Computed values

* Ag2Ga2SSe3 (C2), substitutional nitrogen impurity at the sulfur site (N_{S}), optimal growth conditions for forming the defect: r2SCAN with HSE06 band edges formation energy in the +1 charge state with the Fermi level at the valence band maximum 3.35 eV, formation energy in the 0 charge state with the Fermi level at the valence band maximum 2.67 eV, formation energy in the -1 charge state with the Fermi level at the valence band maximum 3.20 eV
* GeO8Ti3 (C222), substitutional nitrogen impurity at the oxygen site (N_{O}), Wyckoff position 4g (0, 0.2, 0), chemical potential limit giving the lowest defect formation energy: r2SCAN with HSE06 band edges (remark: further charges may be stable) formation energy in the +1 charge state with the Fermi level at the valence band maximum 2.15 eV, formation energy in the 0 charge state with the Fermi level at the valence band maximum 3.38 eV, formation energy in the -1 charge state with the Fermi level at the valence band maximum 4.99 eV
* AuAsO4 (C2/c), cerium dopant on a gold site, in equilibrium with the phases into which the crystal would decompose: r2SCAN with HSE06 band edges (remark: further charges may be stable) formation energy in the +1 charge state with the Fermi level at the valence band maximum -0.74 eV, formation energy in the 0 charge state with the Fermi level at the valence band maximum 1.53 eV, formation energy in the -1 charge state with the Fermi level at the valence band maximum 4.83 eV, formation energy in the -2 charge state with the Fermi level at the valence band maximum 8.05 eV
* Ag2MgSSe3Si (Cm), substitutional aluminum impurity at the magnesium site (Al_{Mg}), optimal growth conditions for forming the defect: r2SCAN with HSE06 band edges (remark: further charges may be stable) formation energy in the +1 charge state with the Fermi level at the valence band maximum -0.21 eV, formation energy in the -1 charge state with the Fermi level at the valence band maximum 3.65 eV